Within DFT (r2SCAN), CsBr2F [P4/mmm] (biaxial ε_∥ = +2%, (001) plane) is found to have a ΔE vs. the undeformed cell of 2.142 meV atom⁻¹ and a mean biaxial stress (tension positive) of 0.595 GPa.
Within DFT-PBEsol, the indium gallium nitride In2GaN3 [P-3m1] (under biaxial strain of +3% in the (0001) plane, other dimensions fixed) (remark: doubtful) is found to have a ΔE vs. the undeformed cell of 27.09 meV atom⁻¹.
Within rev-vdW-DF2, Ga3N2Sb [P3m1] (+2.25% biaxial strain in the (0001) plane, other dimensions held) is found to have a ΔE vs. the undeformed cell of 12.56 meV atom⁻¹ and a mean biaxial stress (tension positive) of 5.201 GPa.
MgMoN2 [P63/mmc] (+2% biaxial strain in the (0001) plane, other dimensions held) was studied in DFT-PBE, where its ΔE vs. the undeformed cell equals 15.81 meV atom⁻¹ and its mean biaxial stress (tension positive) equals 12.16 GPa.
Within DFT-PBEsol, GaAlBAs3 [P3m1] (biaxial ε_∥ = +3%, (11-20) plane) is found to have a ΔE vs. the undeformed cell of 19.63 meV atom⁻¹ and a mean biaxial stress (tension positive) of 5.054 GPa.
Within GFN1-xTB (tight binding), iridium (Ir) (strained +6.75% in shear between [001] and [110]) is found to have a ΔE vs. the undeformed cell of 28.75 meV atom⁻¹ and a τ of 8.012 GPa.
Within PET-OMat-S (machine-learned potential), zinc-blende ZnS [F-43m] (+3% biaxial strain in the (001) plane) is found to have a ΔE vs. the undeformed cell of 9.695 meV atom⁻¹ and a mean biaxial stress (tension positive) of 2.474 GPa.
MgZnO2 [R-3m] (+4.5% biaxial strain in the (0001) plane, other dimensions held) was studied in DFT (LDA), where its ΔE vs. the undeformed cell equals 47.18 meV atom⁻¹ and its mean biaxial stress (tension positive) equals 16.92 GPa.
Within TPSS, zinc-blende boron monophosphide [F-43m] (+1% axial strain along [111] at fixed cross-section) is found to have a ΔE vs. the undeformed cell of 1.435 meV atom⁻¹ and a uniaxial stress (tension positive) of 4.008 GPa.
Within DFT-PBEsol, KLiTe [P4/nmm] (+2% uniaxial strain along [001], other dimensions held) is found to have a ΔE vs. the undeformed cell of 0.747 meV atom⁻¹ and a uniaxial stress (tension positive) of 0.599 GPa.
D022 NbPd3 [I4/mmm] (strained +3.6% in shear between [001] and [110]) was studied in PET-OMAD-S (machine-learned potential), where its ΔE vs. the undeformed cell equals 6.981 meV atom⁻¹ and its τ equals 4.157 GPa.
Within revPBE, GaBAs2 [R3m] (biaxial ε_∥ = -1.5%, (0001) plane) is found to have a ΔE vs. the undeformed cell of 5.005 meV atom⁻¹ and a mean biaxial stress (tension positive) of -2.821 GPa.